DFT results

Crystal, Space group, Functional, Result
scandium indium nitride (Sc2InN3), Immm, GGA-PBE, unit cell volume (12 atoms) 144.6 Å³
double perovskite MgLa2PtO6, -, r2SCAN+D3(BJ)-ATM, unit cell volume (20 atoms) 247.8 Å³
strontium ruthenium oxide (Sr3RuO6), C2/m, MACE-MPA-0 (machine-learned potential), volume of the unit cell 303.5 Å³; number of formula units Z 2
intermetallic Mg4NiCu2, R-3m, r²SCAN, unit cell volume (hexagonal axes) 347.9 Å³; number of formula units Z 3